First-principles data

DFT (r2SCAN) run on Sc2MoO6 in No. 150 (remark: without LO-TO splitting) finished: top zone-centre optical mode = 816 cm^-1
optB88-vdW run on BaCuSn3 in No. 107 (remark: without LO-TO splitting) finished: top zone-centre optical mode = 173 cm^-1
MACE-MPA-0 (machine-learned potential) run on BeZnSn2As4 in I-42m (remark: without LO-TO splitting) finished: top zone-centre optical mode = 485 cm^-1
DFT (r2SCAN) run on Al2ZrO5 in No. 63 (remark: without LO-TO splitting) finished: top zone-centre optical mode = 857 cm^-1
DFT-PBEsol run on Ga2AlNP2 in Imm2, at 4 GPa (remark: without LO-TO splitting) finished: top zone-centre optical mode = 570 cm^-1
DFT-PBEsol run on Ba2Ga3Si in No. 191, -1% biaxial strain in the (11-20) plane (remark: without LO-TO splitting) finished: top zone-centre optical mode = 325 cm^-1
HISS run on MgRh5 in No. 155, at 12 GPa (remark: without LO-TO splitting) finished: top zone-centre optical mode = 369 cm^-1
r²SCAN+rVV10 run on BaSbSe2F in No. 2 (remark: without LO-TO splitting) finished: top zone-centre optical mode = 296 cm^-1
hybrid DFT (HSE06) run on Cd2MnS3 in No. 186, +1% biaxial strain in the (11-20) plane (remark: not the ground state; without LO-TO splitting) finished: top zone-centre optical mode = 321 cm^-1
HSE12s run on SrLaPd2Sb2 in No. 164 (remark: without LO-TO splitting) finished: top zone-centre optical mode = 192 cm^-1
PET-OMat-S (machine-learned potential) run on Na3AuSe2 in R-3c (remark: without LO-TO splitting) finished: top zone-centre optical mode = 237 cm^-1
DFT-PBEsol run on Mn3Co4Ge in No. 139 (remark: without LO-TO splitting) finished: top zone-centre optical mode = 306 cm^-1
DFT-PBEsol run on InAlS3 in No. 194, +1% biaxial strain in the (10-10) plane (remark: without LO-TO splitting) finished: top zone-centre optical mode = 452 cm^-1
EAM (force field) run on Ta2MoCo6Al3 in P4/mmm (remark: doubtful: it relaxed to a cell whose proportions differ from the given one's by over 8%; without LO-TO splitting) finished: top zone-centre optical mode = 292 cm^-1
DFT-PBEsol run on In2Ga2NAs3 in No. 8 (remark: without LO-TO splitting) finished: top zone-centre optical mode = 553 cm^-1
SevenNet-0 (machine-learned potential) run on BaLaO6I in No. 149 (remark: without LO-TO splitting) finished: top zone-centre optical mode = 626 cm^-1
hybrid DFT (HSE06) run on AuIn2 in No. 140 (remark: without LO-TO splitting) finished: top zone-centre optical mode = 145 cm^-1
PET-OMAD-S (machine-learned potential) run on NaNbS3 in Amm2 (remark: without LO-TO splitting) finished: top zone-centre optical mode = 429 cm^-1
DFT (r2SCAN) run on LiCo2P2 in I4/mmm (remark: without LO-TO splitting) finished: top zone-centre optical mode = 502 cm^-1
hybrid DFT (HSE06) run on eta-Ti3N2, at 4.5 GPa (remark: without LO-TO splitting) finished: top zone-centre optical mode = 586 cm^-1
hybrid DFT (HSE06) run on LiSb3O4Cl2 in No. 38, +3% biaxial strain in the (100) plane (remark: without LO-TO splitting) finished: top zone-centre optical mode = 587 cm^-1
MACE-MPA-0 (machine-learned potential) run on AuReO4 in No. 82 (remark: doubtful: it relaxed to a cell whose proportions differ from the given one's by over 8%; without LO-TO splitting) finished: top zone-centre optical mode = 941 cm^-1
DFT (LDA) run on LiBiF6 in P312 (remark: without LO-TO splitting) finished: top zone-centre optical mode = 528 cm^-1
PET-OMat-S (machine-learned potential) run on Ca2PtNiO6 in R-3 (remark: without LO-TO splitting) finished: top zone-centre optical mode = 636 cm^-1
DFT (r2SCAN) run on Pd2MnSn in No. 225 (remark: without LO-TO splitting) finished: top zone-centre optical mode = 177 cm^-1
DFT-PBEsol run on MnPtBr6 in No. 148 (remark: not the ground state; without LO-TO splitting) finished: top zone-centre optical mode = 211 cm^-1
hybrid DFT (HSE06) run on NaLi2Y3S6 in No. 12 (remark: without LO-TO splitting) finished: top zone-centre optical mode = 296 cm^-1
PET-OMat-S (machine-learned potential) run on MnNi6Ga in No. 187 (remark: without LO-TO splitting) finished: top zone-centre optical mode = 286 cm^-1
rev-vdW-DF2 run on Cd4SSe2Te in R3m (remark: without LO-TO splitting) finished: top zone-centre optical mode = 259 cm^-1
DFT-PBEsol run on CaTi2Ir2 in No. 139, at 5 GPa (remark: without LO-TO splitting) finished: top zone-centre optical mode = 319 cm^-1
DFT (r2SCAN) run on CaAg2F8 in No. 97 (remark: without LO-TO splitting) finished: top zone-centre optical mode = 576 cm^-1
PBEsol+U run on La4RhO7 in C2/m (remark: without LO-TO splitting) finished: top zone-centre optical mode = 567 cm^-1